DFT results

crystal & symmetry & system & method & remark & result \\
\hline
Ag2 In3 Y3 & No. 189 & - & r2SCAN & - & shear modulus 31.7 GPa; Young's modulus 82.5 GPa; Poisson ratio 0.30; density 6.98 g/cm³; hydrostatic bulk modulus 67.9 GPa; universal anisotropy index 1.2 \\
ZnNiFe4O8 & R3m & - & r2SCAN+U & - & rms displacement at 298 K (Zn, c) 0.076 Å; rms displacement at 298 K (Zn, perpendicular to c) 0.073 Å; rms displacement at 298 K (Ni, c) 0.073 Å; rms displacement at 298 K (Ni, perpendicular to c) 0.077 Å; rms displacement at 298 K (Fe, c) 0.071 Å; rms displacement at 298 K (Fe, perpendicular to c) 0.070 Å \\
Br4 Co1 K1 Rb1 & No. 11 & - & r2SCAN+U+rVV10 & - & mean electron mass 37.00 m_e \\
Cl9 Cs3 Hg2 Mn1 & No. 164 & - & r2SCAN+rVV10 & - & net moment 0.00 μB/atom \\
Co4Rh & I4/m & at 8 GPa & PBEsol & - & density of states within about 0.2 eV of the Fermi level 1.421 states/eV per atom; spin polarisation near the Fermi level -33.34 %; largest spin moment on one atom 1.632 μB; magnetocrystalline anisotropy (positive for an easy axis) -0.007 meV/atom; magnetocrystalline anisotropy per volume (positive for an easy axis) -0.097 MJ/m³; orbital moment of the most magnetic element 0.070 μB \\
K3Ir2H9 & P63/mmc & 193Ir Mössbauer spectrum & r2SCAN & - & isomer shift against Ir metal (Ir) 0.47 mm/s \\
Ag2ZnSiTe4 & I-4 & Al on Si's site, in the growth that favours it most & r2SCAN+rVV10 with HSE06 band edges & - & formation energy with Fermi level at valence band top (charge 0) 0.72 eV; formation energy with Fermi level at valence band top (charge -1) 0.77 eV \\
CrCoNi6 & Amm2 & - & r2SCAN & - & electrons per atom (filled shells, Cr 3d) 5.1; band centre from the Fermi level (filled shells, Cr 3d) -2.74 eV; electrons per atom (filled shells, Co 3d) 7.7; band centre from the Fermi level (filled shells, Co 3d) -2.94 eV; electrons per atom (filled shells, Ni 3d) 8.8; band centre from the Fermi level (filled shells, Ni 3d) -2.31 eV \\
Ag1 Ga11 Sn1 & No. 12 & - & r2SCAN & - & states at the Fermi level per eV per atom of its element (Ag 4d) 0.067; states at the Fermi level per eV per atom of its element (Ga 4s) 0.098; states at the Fermi level per eV per atom of its element (Ga 4p) 0.26; states at the Fermi level per eV per atom of its element (Sn 5s) 0.079; states at the Fermi level per eV per atom of its element (Sn 5p) 0.39 \\
At2 Ge1 & No. 164 & - & r2SCAN+rVV10 & - & energy of formation -0.17 eV/atom \\
Cd2 Mg1 S3 & No. 36 & - & r2SCAN & - & bulk modulus 60 GPa \\
Ni3 Se4 Ta1 & No. 215 & - & r2SCAN & - & permittivity at 633 nm (ε1) 5.4; permittivity at 633 nm (ε2) 2.5 \\
As1 Ni2 Te2 & No. 194 & - & r2SCAN+rVV10 & - & energy of formation -0.26 eV/atom \\
tetragonal NdSF(001)/cubic Cu3VSe4(100) junction & - & - & r2SCAN+rVV10 & - & shortest distance across 2.32 Å \\
Mn1 Pd2 Zn1 & No. 139 & - & r2SCAN & metallic, and in good metals electrons carry most of the heat & bulk over shear modulus 2.43; longitudinal sound speed 4.92 km/s; transverse sound speed 2.54 km/s; mean sound speed 2.84 km/s; Debye temperature 348 K; minimum lattice thermal conductivity 0.94 W/(m K) \\
Al7 Y3 Zn4 & No. 12 & - & r2SCAN & - & elastic constant (C46) -0.4 GPa \\
ordered CdS0.2Te0.8 & No. 160 & - & r2SCAN+rVV10 & - & energy of formation -0.55 eV/atom \\
Rh(001) on ThO2(111) & - & - & r2SCAN+rVV10 & - & spacing 1.76 Å \\
Al4 Cu2 Ni1 & No. 139 & - & r2SCAN & - & colour CIELAB (L*) 83; colour CIELAB (a*) -3; colour CIELAB (b*) 0.00; colour CIELAB (C*) 3 \\
CePdCl6 & P-1 & - & HSE06 & - & theoretical band gap 1.93 eV \\
O6 Pu1 Se2 & No. 14 & - & r2SCAN & - & volume 14.7 Å³/atom \\
CdZn4Se3Te2 & Cm & - & HISS & - & volume 26.0 Å³/atom \\
Sr3Ga3Ge2NbO14 & P321 & - & r2SCAN & signs depend on the cell's orientation & ions' part of the Pockels coefficient (r11) 0.19 pm/V; ions' part of the Pockels coefficient (r41) 0.13 pm/V \\
K3NaTe2O8 & P-3m1 & - & r2SCAN & - & hole mass (in the ab plane) 2.7 m_e \\
ordered Hf0.5Ti0.5N & No. 194 & - & MS-PBEl & - & density of states within about 0.4 eV of the Fermi level 0.125 states/eV per atom \\
Cl2 S2 Th1 & No. 12 & - & r2SCAN+rVV10 & - & energy of formation -1.95 eV/atom \\
Pm-3n Cr3Si(100) on Fm-3m TbN(100) & - & - & r2SCAN+rVV10 & - & shortest distance across 1.81 Å; interface dipole 1.20 eV \\
Ag1 Ca1 N1 Sr1 & No. 63 & - & SevenNet-l3i5 (machine-learned potential) & - & energy of formation -0.59 eV/atom \\
MnP2O7 & P21 & at 600 K & r2SCAN+U & - & frequency below which heat is carried in 100 nm grains (50%) 95 cm-1; frequency below which heat is carried in 100 nm grains (90%) 345 cm-1 \\
Br2 O1 Rb4 & No. 139 & - & r2SCAN+rVV10 & - & electron density of states mass 0.41 m_e; effective density of conduction states at 300 K 6.5e+18 per cm³; distance to the next conduction band 1.59 eV; hole mass 1.4 m_e; hole density of states mass 5.9 m_e; effective density of valence states at 300 K 3.6e+20 per cm³ \\
Ca3 N1 Zn1 & No. 221 & phosphorus atom occupying a nitrogen lattice site (P_{N}), 1 in 8 & LDA & - & density of states within about 0.4 eV of the Fermi level 0.685 states/eV per atom \\
Ca2MgAu2In3 & Cm & - & r2SCAN & - & shear modulus 32.2 GPa; Young's modulus 82.1 GPa; Poisson ratio 0.28; density 7.43 g/cm³; hydrostatic bulk modulus 60.6 GPa; universal anisotropy index 0.41 \\